DFT results

| crystal | space group | case | functional | remark | orientationally averaged effective hole mass (harmonic average) [m_e] |
|---|---|---|---|---|---|
| CsTaOBrCl3 | P1 | - | TPSS | doubtful | 2.088 |
| CaSiAs<sub>2</sub> | #122 | - | MS-B86bl | - | 0.309 |
| calcium yttrium zirconium oxide CaY<sub>2</sub>ZrO<sub>6</sub> | #146 | +4.5% shear strain between [0001] and [11-20] | hybrid DFT (HSE06) | doubtful | 2.688 |
| copper tantalum fluoride CuTaF<sub>6</sub> | #132 | - | MGGAC | doubtful | 5.115 |
| AgAlSiO<sub>4</sub> | #82 | - | DFT (PBEsol) | doubtful | 2.811 |
| NaHHfF<sub>6</sub> | #1 | - | hybrid DFT (HSE06) | doubtful | 6.801 |
| Ag<sub>2</sub>MgSiO<sub>4</sub> | #82 | at 2 GPa | SCAN | doubtful | 2.375 |
| cesium potassium niobium oxide Cs<sub>2</sub>KNb<sub>3</sub>O<sub>9</sub> | #156 | - | LAK | - | 2.038 |